Ti3Mn2Fe (P4/mmm) by DFT-r2SCAN -> resistivity times mean free path along worst axis 13.8 ×10⁻¹⁶ Ω m², spin polarisation of current -42 %
Nb₄VMn₅ (P4/mmm, tetragonal) by DFT-r2SCAN -> resistivity times mean free path along worst axis 72.8 ×10⁻¹⁶ Ω m²